{"compound": "BaGaAlSe4", "space_group": "No. 125", "method": "rev-vdW-DF2", "conventional cell volume [Å³]": 414.4, "number of formula units Z": 2}
{"compound": "CsCl-type TiRu", "method": "revTPSS", "unit cell volume (2 atoms) [Å³]": 28.61}
{"compound": "BaAl2Po4", "space_group": "I422", "method": "DFT-LDA", "cell volume V (14 atoms) [Å³]": 498.0, "volume per atom [Å³]": 35.57}
{"compound": "Mn3ReO6", "space_group": "No. 14", "method": "GGA-PBEsol", "remark": "not the ground state; doubtful", "unit cell volume (Z = 2) [Å³]": 197.3}